{"compound": "Al1 Mg2 Pd2", "space_group": "Immm, #71", "method": "r2SCAN meta-GGA", "interband contribution to ε2 at 0.5 eV": 99, "interband contribution to ε2 at 0.75 eV": 30, "interband contribution to ε2 at 1 eV": 14, "interband contribution to ε2 at 1.25 eV": 9.6, "interband contribution to ε2 at 1.5 eV": 8.1, "interband contribution to ε2 at 2 eV": 6.2}
{"compound": "P1 Sc3 Se2", "space_group": "C2/m, #12", "method": "r2SCAN meta-GGA", "interband contribution to ε2 at 3 eV": 5.5, "interband contribution to ε2 at 5 eV": 8.9}